Zn₂(SeO₃)Cl₂ (space group No. 14) / r2SCAN, of the electrons alone, at long wavelengths / birefringence: 0.078 / refractive index: 1.755 [lab value: Zn2(SeO3)Cl2 (sophiite, Pccn): refractive index 1.709 (at 589 nm, least principal value)]
BiSBr (space group Pnma) / r2SCAN, of the electrons alone, at long wavelengths / birefringence: 0.272 / refractive index: 2.847
RbPb₃O₃F₃ (space group No. 146) / r2SCAN, of the electrons alone, at long wavelengths / birefringence: 0.211 / refractive index: 2.203
LiBiSe₂ (space group No. 166) / r2SCAN, of the electrons alone, at long wavelengths / birefringence: 0.573 / refractive index: 3.276
TlF (space group No. 216) / r2SCAN, of the electrons alone, at long wavelengths / birefringence: 0.000 / refractive index: 1.823 [lab value: TlF (Pbcm): refractive index 2.055 (at 589 nm)]
TlAlS2 (space group C2/c) / r2SCAN, of the electrons alone, at long wavelengths / birefringence: 0.048 / refractive index: 2.387
LaBiTe3 (space group C2/m) / r2SCAN, of the electrons alone, at long wavelengths / birefringence: 0.720 / refractive index: 3.419
CaTaVO₆ (space group No. 1) / r2SCAN, of the electrons alone, at long wavelengths / birefringence: 0.261 / refractive index: 2.069
Be₂Ru(CN)₆ (space group No. 71) / r2SCAN, of the electrons alone, at long wavelengths / birefringence: 0.095 / refractive index: 1.623
KBiP₂Se₆ (space group No. 4) / r2SCAN, of the electrons alone, at long wavelengths / birefringence: 0.252 / refractive index: 2.724
CsSnTaS₅ (space group No. 1) / r2SCAN, of the electrons alone, at long wavelengths / birefringence: 0.571 / refractive index: 2.378
Be(N₃)Cl (space group No. 12) / r2SCAN, of the electrons alone, at long wavelengths / birefringence: 0.351 / refractive index: 1.639